DFT results

formula & symmetry & system & method & result \\
\hline
NiPd$_{2}$Sn$_{4}$ & Cm & -3% biaxial strain parallel to (010) & DFT-r2SCAN & longest distance from Ni to its first shell of neighbours 2.773 Å; strain normal to the (010) plane 3.465 % \\
NiTi & P2$_{1}$/m & uniaxial strain ε = +1% along [100] & DFT-PBEsol & longest distance from Ni to its first shell of neighbours 2.911 Å; mean transverse strain -0.320 % \\